DFT results

| crystal | space group | method | result |
|---|---|---|---|
| tetragonal perovskite strontium zirconate | - | TM | conventional cell volume (20 atoms) 279.6 Å³ |
| Li4Bi2NbSbO12 | Imm2 | DFT (PBE) | conventional cell volume 620.9 Å³; number of formula units Z 2 |
| KBaAlH6 | F-43m, no. 216 | r2SCAN meta-GGA | conventional cell volume 492.5 Å³; number of atoms in the cell 36; volume per atom 13.68 Å³ |
| CdHg2S3 | Cc, no. 9 | SevenNet-0 (machine-learned potential) | conventional cell volume (Z = 4) 645.4 Å³ |
| Cr2FeB2 | Cmmm, no. 65 | r2SCAN meta-GGA | conventional cell volume 90.00 Å³; number of atoms in the cell 10 |
| Sr3TaNb2O9 | P-3m1, no. 164 | r2SCAN meta-GGA | conventional cell volume 197.5 Å³; number of atoms in the cell 15 |
| ScRhPd2 | P4/mmm, no. 123 | MS-B86bl | conventional cell volume 61.64 Å³; number of atoms in the cell 4 |
| La3PS2 | Immm | r2SCAN+rVV10 | conventional cell volume (12 atoms) 312.6 Å³ |
| LiScTe2 | Pnnm, no. 58 | r2SCAN meta-GGA | conventional cell volume 205.5 Å³; number of atoms in the cell 8 |
| Y2Ga3Al2N7 | R3m, no. 160 | DFT (PBEsol) | conventional cell volume (hexagonal axes, 42 atoms) 440.4 Å³; volume per atom 10.48 Å³ |
| Y3SbSe2 | P-3m1 | r2SCAN+rVV10 | conventional cell volume 153.2 Å³; number of formula units Z 1 |
| Y2AlSi2 | P4/mbm, no. 127 | r2SCAN meta-GGA | conventional cell volume (10 atoms) 202.5 Å³ |